DFT results

tin telluride (Sn₂Te₃) (Pnma, no. 62), temperature: 300 by Boltzmann equation in the hybrid HSE06+D3 (remark: relaxed again to an a axis 11% shorter than its try's) → average phonon broadening relative to mode frequency at room temperature from the BTE with the HSE06 hybrid functional 3.19 %, proportion of lattice thermal conductivity due to interband phonon tunnelling at room temperature (Boltzmann transport, HSE06) 17.54 %